We ran r²SCAN+rVV10 on La2CoS (space group No. 63) and found that its energy above hull is 80 meV/atom, its cohesive energy is 5.31 eV/atom, its states at Fermi level is 0.43 per eV per atom, its unenhanced Sommerfeld coefficient is 4.04 mJ/(mol K²) and its density is 5.99 g/cm³.
We ran r²SCAN+rVV10 on Ba10Bi4O3 (space group No. 139) and found that its vibrational entropy (50 K) is 184 J/(mol K), its vibrational entropy (100 K) is 394 J/(mol K), its vibrational entropy (200 K) is 656 J/(mol K), its vibrational entropy (298 K) is 819 J/(mol K), its vibrational entropy (600 K) is 1112 J/(mol K) and its vibrational entropy (1000 K) is 1326 J/(mol K).
We ran r²SCAN on La2Mn2Co15 (space group No. 166) and found that its energy above hull is 40 meV/atom, its cohesive energy is 4.51 eV/atom, its states at Fermi level is 0.59 per eV per atom, its unenhanced Sommerfeld coefficient is 26.4 mJ/(mol K²) and its density is 8.27 g/cm³.
We ran PBEsol+DMFT on Ti4Co2AgIn4 (space group No. 10) and found that its electronic heat capacity coefficient γ is 22.35 mJ/(mol K²).
We ran r²SCAN on YSc2Al3 (space group No. 123) and found that its energy above hull is 27 meV/atom, its cohesive energy is 4.28 eV/atom, its states at Fermi level is 0.38 per eV per atom, its unenhanced Sommerfeld coefficient is 5.34 mJ/(mol K²) and its density is 3.50 g/cm³.
We ran PBEsol, quasi-harmonic to first order, at constant pressure, with the electrons' part, if any on NiCu2Zn (space group No. 123) and found that its heat capacity at constant pressure at 300 K by PBEsol is 96.8 J/(mol K).
When LuHI (space group No. 166) is calculated with r²SCAN+rVV10, the energy above hull is 0.0 meV/atom, the cohesive energy is 3.88 eV/atom, the states at Fermi level is 0.09 per eV per atom, the unenhanced Sommerfeld coefficient is 0.63 mJ/(mol K²), the density is 7.78 g/cm³ and the formation energy with spin-orbit coupling is -1.073 eV/atom.
We ran PBEsol+DMFT on IrCo5Pt2 (space group No. 38) and found that its electronic heat capacity coefficient γ is 135.52 mJ/(mol K²).
We ran PBEsol+DMFT on FeB-type titanium monosilicide (TiSi) (space group No. 62) (under +3.38% shear between [100] and [010]) and found that its electronic heat capacity coefficient γ is 1.362 mJ/(mol K²).
When Ca4Sn5Ge2 (space group No. 10) is calculated with r²SCAN, the energy above hull is 72 meV/atom, the cohesive energy is 3.46 eV/atom, the states at Fermi level is 0.36 per eV per atom, the unenhanced Sommerfeld coefficient is 9.3 mJ/(mol K²), the density is 4.99 g/cm³ and the formation energy with spin-orbit coupling is -0.518 eV/atom.
We ran PBEsol+DMFT on the (110) facet of WPd3Cu2 (space group No. 123) (5.9 Å thick layer) and found that its electronic heat capacity coefficient γ is 7.938 mJ/(mol K²).
When HfZr2InC (space group No. 123) is calculated with r²SCAN, the energy above hull is 69 meV/atom, the cohesive energy is 6.16 eV/atom, the states at Fermi level is 0.46 per eV per atom, the unenhanced Sommerfeld coefficient is 5.45 mJ/(mol K²), the density is 8.63 g/cm³ and the formation energy with spin-orbit coupling is -0.615 eV/atom.
We ran r²SCAN on CaMg2BiN (space group No. 123) and found that its energy above hull is 102 meV/atom, its cohesive energy is 3.32 eV/atom, its states at Fermi level is 0.001 per eV per atom, its unenhanced Sommerfeld coefficient is 0.015 mJ/(mol K²), its density is 5.41 g/cm³ and its formation energy with spin-orbit coupling is -0.795 eV/atom.
We ran r²SCAN on Zr2ZnGa2 (space group C2/m) and found that its energy above hull is 21 meV/atom, its cohesive energy is 4.31 eV/atom, its states at Fermi level is 0.65 per eV per atom, its unenhanced Sommerfeld coefficient is 7.70 mJ/(mol K²) and its density is 7.16 g/cm³.
When BaH2SiP4O14 (space group P-1) is calculated with r²SCAN, the isochoric heat capacity (50 K) is 51 J/(mol K), the isochoric heat capacity (100 K) is 121 J/(mol K), the isochoric heat capacity (200 K) is 233 J/(mol K), the isochoric heat capacity (298 K) is 315 J/(mol K), the isochoric heat capacity (600 K) is 442 J/(mol K) and the isochoric heat capacity (1000 K) is 499 J/(mol K).
We ran r²SCAN on TiRhIrSn (space group I-4m2) and found that its energy above hull is 16 meV/atom, its cohesive energy is 5.85 eV/atom, its states at Fermi level is 0.20 per eV per atom, its unenhanced Sommerfeld coefficient is 1.84 mJ/(mol K²), its density is 12.27 g/cm³ and its formation energy with spin-orbit coupling is -0.715 eV/atom.
When La2IrSi2 (space group No. 12) is calculated with r²SCAN, the energy above hull is 48 meV/atom, the cohesive energy is 5.80 eV/atom, the states at Fermi level is 0.75 per eV per atom, the unenhanced Sommerfeld coefficient is 8.85 mJ/(mol K²), the density is 7.47 g/cm³ and the formation energy with spin-orbit coupling is -0.935 eV/atom.
We ran PBEsol+DMFT on HfCr3C2N2 (space group P-1) and found that its electronic heat capacity coefficient γ is 12.136 mJ/(mol K²).
When PdPtZn (space group Pm) is calculated with r²SCAN, the energy above hull is 8 meV/atom, the cohesive energy is 4.21 eV/atom, the states at Fermi level is 0.39 per eV per atom, the unenhanced Sommerfeld coefficient is 2.79 mJ/(mol K²), the density is 14.09 g/cm³ and the formation energy with spin-orbit coupling is -0.446 eV/atom.
We ran PET-OMAD-S (machine-learned potential) on nickel monoboride (NiB) (space group No. 62) and found that its lowest optical phonon at the zone centre (negative if imaginary) is 177.6 cm⁻¹, its mean linear thermal expansion coefficient at 300 K is 8.890 10⁻⁶/K, its mean Grüneisen parameter at 300 K is 1.835, its heat capacity at constant pressure at 300 K is 37.64 J/(mol K) and its entropy at 298.15 K is 34.52 J/(mol K). In experiments on NiB (Cmcm), the heat capacity is 34.63 J/(mol K) (298.15 K) and the standard entropy is 30.13 J/(mol K) (298.15 K).
When Sc3CuAg2 (space group No. 123) is calculated with r²SCAN, the energy above hull is 4 meV/atom, the cohesive energy is 3.88 eV/atom, the states at Fermi level is 0.67 per eV per atom, the unenhanced Sommerfeld coefficient is 9.42 mJ/(mol K²) and the density is 6.06 g/cm³.
We ran r²SCAN on ScRu3B4 (space group No. 63) and found that its energy above hull is 53 meV/atom, its cohesive energy is 6.51 eV/atom, its states at Fermi level is 0.31 per eV per atom, its unenhanced Sommerfeld coefficient is 5.92 mJ/(mol K²) and its density is 7.76 g/cm³.
We ran r²SCAN on Y2Co3IrP4 (space group No. 115) and found that its energy above hull is 37 meV/atom, its cohesive energy is 5.34 eV/atom, its states at Fermi level is 0.29 per eV per atom, its unenhanced Sommerfeld coefficient is 6.8 mJ/(mol K²), its density is 7.86 g/cm³ and its formation energy with spin-orbit coupling is -1.032 eV/atom.
When LaBi2O4Te (space group No. 123) is calculated with r²SCAN, the energy above hull is 37 meV/atom, the cohesive energy is 4.64 eV/atom, the states at Fermi level is 0.14 per eV per atom, the unenhanced Sommerfeld coefficient is 2.56 mJ/(mol K²), the density is 7.74 g/cm³ and the formation energy with spin-orbit coupling is -1.768 eV/atom.
When CdZn7Se8 (space group No. 216) is calculated with r²SCAN, the volume at 300 K is 23.66 Å³/atom, the density at 300 K is 5.27 g/cm³, the static bulk modulus is 63 GPa, the bulk modulus at 0 K is 62 GPa, the bulk modulus at 300 K is 61 GPa and the heat capacity at constant pressure at 300 K is 382 J/(mol K).
We ran r²SCAN on diantimony tetroxide (space group No. 33) and found that its isochoric heat capacity (50 K) is 0.35 k_B per atom, its isochoric heat capacity (100 K) is 0.95 k_B per atom, its isochoric heat capacity (200 K) is 1.82 k_B per atom, its isochoric heat capacity (298 K) is 2.27 k_B per atom, its isochoric heat capacity (600 K) is 2.77 k_B per atom and its isochoric heat capacity (1000 K) is 2.91 k_B per atom. In experiments on it, the heat capacity is 114.6 J/(mol K) for Sb2O4 (298 K).
We ran r²SCAN, harmonic on pyrochlore holmium pyrogermanate (Ho2Ge2O7) (element: Ho) and found that its ratio of the lowest phonon gap's upper edge to its lower (1 if there is no gap) by r2SCAN is 1.01, its zero-point energy by r2SCAN is 71.2 meV per atom, its vibrational entropy at 298 K by r2SCAN is 198 J/(mol K), its mean frequency of Ho's vibrations by r2SCAN is 135 cm⁻¹, its mean force constant of Ho by r2SCAN is 253 N/m and its root-mean-square displacement of Ho along one axis at 0 K by r2SCAN is 0.0312 Å.
When CaCoSi2 (space group No. 166) is calculated with r²SCAN, the energy above hull is 54 meV/atom, the cohesive energy is 4.53 eV/atom, the states at Fermi level is 0.48 per eV per atom, the unenhanced Sommerfeld coefficient is 4.56 mJ/(mol K²) and the density is 3.76 g/cm³.
We ran r²SCAN on Sc3IrAu2 (space group No. 123) and found that its energy above hull is 15 meV/atom, its cohesive energy is 5.28 eV/atom, its states at Fermi level is 0.60 per eV per atom, its unenhanced Sommerfeld coefficient is 8.46 mJ/(mol K²), its density is 10.84 g/cm³ and its formation energy with spin-orbit coupling is -0.951 eV/atom.
When ScBe5 (space group P6/mmm) is calculated with r²SCAN, the isochoric heat capacity (50 K) is 3.6 J/(mol K), the isochoric heat capacity (100 K) is 21.6 J/(mol K), the isochoric heat capacity (200 K) is 70.2 J/(mol K), the isochoric heat capacity (298 K) is 102.0 J/(mol K), the isochoric heat capacity (600 K) is 135.0 J/(mol K) and the isochoric heat capacity (1000 K) is 144.0 J/(mol K).
When CdIn2GeAs4 (space group I-42m) is calculated with r²SCAN+rVV10, the vibrational entropy (50 K) is 47.2 J/(mol K), the vibrational entropy (100 K) is 117.6 J/(mol K), the vibrational entropy (200 K) is 227.2 J/(mol K), the vibrational entropy (298 K) is 300.0 J/(mol K), the vibrational entropy (600 K) is 436.0 J/(mol K) and the vibrational entropy (1000 K) is 536.8 J/(mol K).
We ran PBEsol+DMFT on NiZn2Al6 (space group No. 189) and found that its electronic heat capacity coefficient γ is 6.300 mJ/(mol K²).